r2SCAN meta-GGA run on rhabdophane-type NdPO4 finished: C11 = 176 GPa, C12 = 63.0 GPa, C13 = 59.7 GPa, C33 = 252 GPa, C44 = 42.9 GPa
r2SCAN+rVV10 run on Cd2HgTe2Se (Cmc21) finished: C11 = 63.8 GPa, C12 = 38.6 GPa, C13 = 31.9 GPa, C22 = 63.5 GPa, C23 = 32.4 GPa, C33 = 76.0 GPa
r2SCAN+U run on Ni3MnP4O16 (Pm) finished: C11 = 160 GPa, C12 = 18.3 GPa, C13 = 47.0 GPa, C22 = 171 GPa, C23 = 19.9 GPa, C33 = 166 GPa
r2SCAN+U run on MoInMgF6 (P-31c) finished: C11 = 73.6 GPa, C12 = 42.2 GPa, C13 = 26.1 GPa, C33 = 38.1 GPa, C44 = 10.4 GPa, C15 = 3.1 GPa
r2SCAN meta-GGA run on monoclinic ScKRb2F6 finished: C44 = 13.5 GPa, C55 = 12.0 GPa, C66 = 21.0 GPa, C15 = -1.5 GPa, C25 = 1.4 GPa, C35 = -1.4 GPa
r2SCAN+rVV10 run on TiSbS4 (C2/m) finished: C11 = 37.1 GPa, C12 = 18.3 GPa, C13 = 31.6 GPa, C22 = 127 GPa, C23 = 27.1 GPa, C33 = 108 GPa
r2SCAN+rVV10 run on La6Ge3SeS2 (C2/m) finished: C46 = -11.0 GPa
r2SCAN+rVV10 run on ErSCl (Pmmn) finished: C44 = 9.0 GPa, C55 = 12.3 GPa, C66 = 28.1 GPa
r2SCAN+U run on MnNiNd2O6 double perovskite finished: C44 = 99.7 GPa, C55 = 90.5 GPa, C66 = 94.9 GPa, C15 = 1.6 GPa, C25 = -7.3 GPa, C35 = 6.8 GPa
r2SCAN+rVV10 run on C8H20Cl4N2Pb (P21/c) finished: C44 = 7.8 GPa, C55 = 9.0 GPa, C66 = 3.5 GPa, C15 = -2.7 GPa, C25 = -4.4 GPa, C35 = -1.2 GPa
r2SCAN+rVV10 run on CuBiS2 (Pnma) finished: C11 = 103 GPa, C12 = 32.3 GPa, C13 = 41.0 GPa, C22 = 106 GPa, C23 = 51.9 GPa, C33 = 89.4 GPa
r2SCAN+rVV10 run on C34H30N2NiO12 (P-1) finished: C24 = -6.4 GPa, C25 = 1.8 GPa, C26 = 6.1 GPa, C34 = -8.7 GPa, C35 = 7.9 GPa, C36 = -4.2 GPa
r2SCAN meta-GGA run on NbLaPO (P4/nmm) finished: C11 = 143 GPa, C12 = 106 GPa, C13 = 66.9 GPa, C33 = 139 GPa, C44 = 44.3 GPa, C66 = 78.8 GPa
r2SCAN meta-GGA run on ordered Mg0.5Zn0.5S (Pmc21) finished: C44 = 24.2 GPa, C55 = 21.8 GPa, C66 = 23.3 GPa
r2SCAN meta-GGA run on PtMg3Ba (Pm-3m) finished: C11 = 102 GPa, C12 = 17.0 GPa, C44 = 13.8 GPa
r2SCAN meta-GGA run on Nb3S5 (P1) finished: C24 = 13.0 GPa, C25 = -1.1 GPa, C26 = -2.7 GPa, C34 = 24.3 GPa, C35 = 4.0 GPa, C36 = -2.3 GPa
r2SCAN meta-GGA run on TiBaSeS2 (C2221) (remark: elastically unstable) finished: C44 = -0.4 GPa, C55 = -5.8 GPa, C66 = 16.5 GPa
r2SCAN+rVV10 run on InF4 (C2/m) finished: C44 = 9.2 GPa, C55 = 6.6 GPa, C66 = 9.3 GPa, C15 = -8.1 GPa, C25 = 2.8 GPa, C35 = -1.7 GPa
r2SCAN meta-GGA run on Ca3Ge2As4 (P21/c) finished: C46 = 6.0 GPa
r2SCAN meta-GGA run on Y5Gd3O12 (P1) finished: C44 = 65.4 GPa, C55 = 59.1 GPa, C66 = 58.9 GPa, C14 = -0.4 GPa, C15 = -0.3 GPa, C16 = -0.3 GPa
r2SCAN meta-GGA run on Ga3Ag6Ba2 (P-62m) finished: C11 = 69.8 GPa, C12 = 44.7 GPa, C13 = 38.7 GPa, C33 = 72.1 GPa, C44 = 8.1 GPa
r2SCAN meta-GGA run on NiSrGe3 (I4mm) finished: C11 = 133 GPa, C12 = 59.3 GPa, C13 = 55.5 GPa, C33 = 144 GPa, C44 = 50.7 GPa, C66 = 47.3 GPa
r2SCAN meta-GGA run on BaN2 (C2/c) finished: C11 = 88.2 GPa, C12 = 35.2 GPa, C13 = 40.9 GPa, C22 = 94.3 GPa, C23 = 44.9 GPa, C33 = 81.6 GPa
r2SCAN+rVV10 run on Bi3AsTe2 (C2/c) finished: C46 = 21.1 GPa
r2SCAN meta-GGA run on CrWY2C3 (Cm) finished: C44 = 67.1 GPa, C55 = 86.3 GPa, C66 = 91.5 GPa, C15 = -30.2 GPa, C25 = 11.9 GPa, C35 = 10.9 GPa
r2SCAN meta-GGA run on Ga7Ba8 (P213) finished: C11 = 41.1 GPa, C12 = 14.5 GPa, C44 = 12.6 GPa
r2SCAN meta-GGA run on Mg5Si2O8F2 (P21/c) finished: C44 = 76.0 GPa, C55 = 74.9 GPa, C66 = 80.2 GPa, C15 = 5.3 GPa, C25 = 2.4 GPa, C35 = -1.5 GPa
r2SCAN meta-GGA run on YNiCuSn (F-43m) finished: C11 = 156 GPa, C12 = 87.0 GPa, C44 = 43.0 GPa
r2SCAN meta-GGA run on Cu4LaSi3 (P4/mmm) finished: C11 = 210 GPa, C12 = 58.8 GPa, C13 = 77.4 GPa, C33 = 210 GPa, C44 = 53.6 GPa, C66 = 52.8 GPa
r2SCAN meta-GGA run on Au2Ag2CaBa (P-3m1) finished: C11 = 96.8 GPa, C12 = 63.1 GPa, C13 = 30.3 GPa, C33 = 61.6 GPa, C44 = 18.2 GPa, C14 = 1.4 GPa
r2SCAN meta-GGA run on GaNi5As2 (Immm) finished: C11 = 225 GPa, C12 = 131 GPa, C13 = 126 GPa, C22 = 253 GPa, C23 = 120 GPa, C33 = 314 GPa
r2SCAN+rVV10 run on C4H10BClN2O (P-1) finished: C11 = 41.3 GPa, C12 = 8.5 GPa, C13 = 5.8 GPa, C22 = 19.4 GPa, C23 = 6.5 GPa, C33 = 17.3 GPa